* TlVHCl6 [No. 1]: r²SCAN+U+rVV10 m_h* at 8° from [1−10] 1.9 m₀, m_h* at 11° from [10−1] 2.7 m₀, m_h* at 14° from [111] 17 m₀
* La2MnO5 [No. 14]: r²SCAN+U m*_h,b 4.1 m₀, hole effective mass at 8° from the c axis 4.2 m₀, hole mass 8° off the bc-plane normal 10 m₀
* Ca4Bi6O13 [No. 38]: r2SCAN meta-GGA m*_h,b 0.83 m₀, c-axis hole mass m_h,c 1.9 m₀, effective hole mass parallel to a 2.8 m₀
* LiPbMnO4 [No. 74]: r²SCAN+U c-axis hole mass m_h,c 1.6 m₀, effective hole mass parallel to a 2.5 m₀, m*_h,b 5.3 m₀